Calculated properties

| formula | symmetry | system | method | remark | result |
|---|---|---|---|---|---|
| Ca2InRuO6 | P2_1/c | - | r2SCAN meta-GGA | - | effective hole mass along a direction tilted 2° from the normal to the a–b plane 2.1 m_0; effective mass of holes in the b direction 2.8 m_0; hole mass 2° off the a-axis 3.4 m_0 |
| amorphous La83Hf17 oxide | - | - | r2SCAN+rVV10 | a learned potential made the glass | density 6.83 g/cm³ |
| SrAl2Ge2 | Pnma | - | r2SCAN meta-GGA | - | DOS at EF 0.041 per eV per atom |
| NaCl-type DySe | - | interstitial selenium (Se(i)) diffusion, path: the easiest | r2SCAN on a learned potential's paths | - | migration barrier Em 0.32 eV |